DFT results

[r²SCAN] CeTe2O6 (space group No. 60): volume of the conventional unit cell = 545.8 Å³, number of formula units Z = 4
[TM] HfGa2 (space group No. 63): volume of the conventional unit cell (Z = 4) = 208.6 Å³